Computed values

Compound, Space group, Case, Theory, Result
Mo₂O₃, "R3̄c, no. 167", "double counting: following, bands: r2scan, kelvin: 600", "r2SCAN+DMFT at 600 K, paramagnetic", DMFT spectral gap in the paramagnetic state 0.0 eV; mass enhancement m*/m from DFT+DMFT 1.13
LuCoIn₂, "Cmcm, no. 63", "double counting: fixed, bands: r2scan, kelvin: 600", "r2SCAN+DMFT at 600 K with a fixed double counting, paramagnetic", DMFT spectral gap in the paramagnetic state 0.0 eV; mass enhancement m*/m from DFT+DMFT 1.38; Sommerfeld parameter γ per f.u. in dynamical mean-field theory (DMFT) 9.4 mJ/(mol K²); largest screened local moment along one axis from paramagnetic DMFT 0.35 μ_B; maximum DMFT instantaneous local moment √⟨m_z²⟩ 1.41 μ_B